BaPtGe3 (space group I4mm), Bi substituting for Ge (5-fold site), 1 in 15 | PBEsol | substitution energy: 0.53 eV
BiFeF6 (space group R-3) | r²SCAN+U | magnitude of the spin contribution to the iron magnetic moment in the presence of SOC: 4.09 μ_B
CaLaO2(O2) (space group Cm) | HSE06 | calculated minimum direct energy gap: 1.96 eV
K2MoO3S (space group P-1), F atom occupying a S lattice site (F_S), 1-in-4 replacement | r²SCAN+D3(BJ) | M_tot per cell: 1 μ_B | maximum local spin moment: 0.368 μ_B
ScGe2(001)/Pt2Si(101) junction | r²SCAN+rVV10 | work per unit area to separate the interface into two free surfaces: 2.69 J m⁻² | minimum distance across the interface d_min: 2.38 angstrom | ΔΦ (ScGe2 relative to Pt2Si): -0.97 eV
Pt2Zn3Sn2 (space group P63/mmc) | r²SCAN | number of 5p electrons per tin atom in filled states: 2.9 | DOS-weighted average of E − E_F over occupied Sn 5p states: -3.64 eV
SrAgSeF (space group P4/nmm), valence-band holes | HSE06 + spin-orbit coupling | absolute Seebeck coefficient S(T = 600 K) at doping level N = 1e+18 cm⁻³: 639 μV K⁻¹ | absolute Seebeck coefficient S(T = 600 K) at doping level N = 1e+19 cm⁻³: 442 μV K⁻¹ | absolute Seebeck coefficient S(T = 600 K) at doping level N = 1e+20 cm⁻³: 253 μV K⁻¹ | absolute Seebeck coefficient S(T = 600 K) at doping level N = 1e+21 cm⁻³: 108 μV K⁻¹
SrP2O6 (space group P21/c) | r²SCAN | C44: 27.8 GPa | C55: 34.0 GPa | C66: 29.4 GPa | C15: 1.2 GPa | C25: -1.7 GPa | C35: -1.6 GPa
Cs4BaCaCl4IBr3 (space group Amm2) | MACE-MPA-0 (machine-learned potential) | V/N: 43.7 Å^3/atom
β-V3S | r²SCAN | G: 101 GPa | E-modulus: 262 GPa | Poisson's ratio: 0.30 | theoretical density: 6.17 g/cm³ | K: 214 GPa | Ranganathan–Ostoja-Starzewski anisotropy index: 0.22
CuAuSe4 (space group P2_1/m), I atom occupying a Se lattice site (I_Se), 2e position (0.65, 0.25, 0.07), grown under conditions most conducive to this defect | r²SCAN with HSE06 band edges (remark: further charges may be stable) | charge-state +1 formation energy (E_F at the VB maximum): 1.33 eV | charge-state 0 formation energy (E_F at the VB maximum): 1.79 eV
ordered BaI1.5Br0.5 (space group C2/m) | r²SCAN+rVV10 | E_f: -2.16 eV atom⁻¹
IrPt (space group P4/nmm) | r²SCAN | real relative permittivity (n² − k²) at 633 nm: -28 | ε_2 at 633 nm: 28
Y2CuSn2 (space group C2/m) | r²SCAN | Drude plasma frequency: 2.51 eV | Fermi velocity v_F (rms): 3.69 ×10⁵ m/s | ρ_0λ product: 32.1 ×10⁻¹⁶ Ω m² | smallest principal plasma frequency: 2.35 eV | maximum plasma energy ħω_p: 2.78 eV | resistivity × MFP along the best axis: 26.3 ×10⁻¹⁶ Ω m²
Sr8PdAg2 (space group C2/m) | r²SCAN | resistivity × MFP, worst axis: 46.6 ×10⁻¹⁶ Ω m²
Ag6ZnGa5 (space group C2/m) | r²SCAN | average QTAIM atomic volume of Ag: 17.8 Å³ | average QTAIM atomic volume of Zn: 14.3 Å³ | average QTAIM atomic volume of Ga: 16.3 Å³
Ti-terminated CaTiO3(010) covered by Zn(0001) | r²SCAN+rVV10 | interfacial separation: 2.35 angstrom
HfZr5N6 (space group C2/m) | r²SCAN | V_zz at the Hf nucleus: 0.36 ×10²¹ V/m² | asymmetry parameter of the electric field gradient at Hf: 0.16 | magnitude of e²qQ/h at the Hf site: 29.4 MHz | position of the highest-frequency peak in the hafnium NQR spectrum: 6.28 MHz
CaV2O5 (space group Pmmn) | r²SCAN+U shifted to the HSE06 gap | threshold energy for direct absorption of 1 per micrometer: 3.36 eV | calculated absorption onset relative to the band gap: 0.03 eV | threshold energy for direct absorption of 10 per micrometer: 3.77 eV | α_dir(589 nm): 0.00 per μm | η_max of an ideal 0.5 μm thick solar cell (direct transitions only): 1.8 %
Bi12SiO20(110)/SiO2(100) (I-42d) junction | r²SCAN+rVV10 | minimum distance across the interface d_min: 1.62 angstrom
CrSeBr (space group C2/m), 120-degree spiral spin configuration | HSE12 | net magnetization: 0.00 μ_B/atom
Mn2Pd3Cu2 (space group C2/m) | r²SCAN | resistivity × MFP, worst axis: 22.6 ×10⁻¹⁶ Ω m²
Mg6Ag5Al (space group Immm) | r²SCAN | Ag 4d partial density of states at the Fermi level per eV per Ag atom: 0.024 | Al 3p partial density of states at the Fermi level per eV per Al atom: 0.44
YNiAl5 (space group P4/mmm) | r²SCAN | E_f: -0.48 eV atom⁻¹